First-principles data

## MgO (magnesium monoxide) in P4$_2$/mnm
hybrid DFT (HSE06) results
calculated energy band gap: 5.02 eV
expt.: MgO (phase not stated): band gap 7.8 eV (bulk value, approximate)

## Ba$_3$Nb$_2$O$_8$(0001) (R$\bar{3}$m) covered by CsICl$_2$(01$\bar{1}$2) (R$\bar{3}$m)
r²SCAN+rVV10 results
work of separation per unit area: 0.221 J/m²
shortest nearest-neighbour distance across the interface: 3.24 angstrom
interfacial dipole: 0.581 eV

## Ag$_2$MgSnSe$_4$ in I$\bar{4}$2m
DFT (r2SCAN) results
density: 5.11 g/cc
formation energy with respect to competing phases: 13 meV atom⁻¹
energy of cohesion: 3.18 eV per atom

## MnAs$_2$O$_4$ in P4$_2$/mbc, at 600 K
r²SCAN+U results
frequency ω at which the normalized cumulative κ$_L$ reaches 50%: 50 cm-1
frequency ω at which the normalized cumulative κ$_L$ reaches 90%: 338 cm-1

## Ni3Pt3Al2 in Fmmm
DFT (PBEsol) results
average volume per atom: 12.8 Å³/atom

## Y$_3$AlO$_6$ in Cmc2$_1$, substitutional F on the O site, site 8b at 0.16 0.02 0.27
hybrid DFT (HSE06) results
(0/+1) donor level above the valence band: 5.41 eV
(0/+1) donor level below the conduction band: 0.67 eV

## CsTlY$_2$S$_4$ in P$\bar{6}$m2
r²SCAN+rVV10 results
electron effective mass m*: 0.79 mₑ

## Ba$_2$IrScO$_6$ in Fm$\bar{3}$m
PET-OMat-S (machine-learned potential) results
polycrystalline shear modulus in the Voigt-Reuss-Hill approximation: 84.84 GPa
Young's modulus (Voigt–Reuss–Hill average): 213.5 GPa
single-crystal elastic constant C11: 268.7 GPa
single-crystal elastic constant C12: 86.17 GPa
single-crystal elastic constant C44: 80.81 GPa
Poisson's ratio (Voigt–Reuss–Hill average): 0.258

## Sc7Cl12 in R3, (10-10) surface, ending in Cl over Cl, Cl (out of ScCl), Sc, Cl, Sc, Cl, Cl, Sc and Sc, from the bulk band edges
hybrid DFT (HSE06) results
surface electron affinity (EA): 3.26 eV

## Hg$_4$Zn$_3$Se$_2$Te$_5$ in R3m
PET-OMAD-S (machine-learned potential) results
lowest q = 0 optical phonon frequency ν$_{opt}$ (minus sign if imaginary): 14.31 cm-1

## half-Heusler TiNiSb
DFT (r2SCAN) results
pressure coefficient of the highest-frequency mode: 3.5 cm-1/GPa
Grüneisen parameter of the highest-frequency mode: 2.02
minimum mode Grüneisen parameter for frequencies at or above 50 cm-1: 1.83
bulk modulus: 131 GPa

## CuGaSe$_2$(103) (I$\bar{4}$2d)/AgGaS$_2$(103) (I$\bar{4}$2d) junction, coincidence cell 2
r²SCAN+rVV10 with HSE06 band edges results
remark: not checked against measurements
valence band discontinuity ΔE$_v$ (positive if higher in CuGaSe$_2$): 0.78 eV
conduction band discontinuity ΔE$_c$ (positive if higher in CuGaSe$_2$): -0.13 eV

## LaBi(100) (Fm$\bar{3}$m) covered by Ni$_2$Si(001) (Pnma)
r²SCAN+rVV10 results
work of separation per unit area: 1.77 J/m²
shortest nearest-neighbour distance across the interface: 2.60 angstrom
Φ(Ni$_2$Si) − Φ(LaBi): 0.80 eV

## chalcopyrite copper gallium ditelluride, electrons in the conduction band
r²SCAN + spin-orbit coupling results
remark: The undoped crystal's own electrons and holes change the coefficient by 10 μV/K or more up to 10¹⁸ per cm³ at 900 K, and the second set's often at heavier doping and lower temperature too. Those values hang on the gap, and on giving electrons and holes the same relaxation time. r2SCAN usually makes a gap too narrow. HSE06 gives these bands a gap of 1.18 eV
largest ratio of power factor to scattering time at room temperature: 13 ×10¹⁰ W/(m K² s)
largest ratio of power factor to scattering time at 600 K: 41 ×10¹⁰ W/(m K² s)
largest ratio of power factor to scattering time at 900 K: 68 ×10¹⁰ W/(m K² s)

## CaAl2Si2-type BaCd$_2$As$_2$, vacant Ba site, in the growth that favours it most
r²SCAN+rVV10 with HSE06 band edges results
formation energy with the Fermi level at midgap: 0.67 eV

## ordered ferroelectric Hf$_{0.5}$Zr$_{0.5}$O$_2$, migration of the Mg interstitial, q = +2
hybrid DFT (HSE06) results
migration energy (E$_m$) parallel to [1 0 0]: 2.45 eV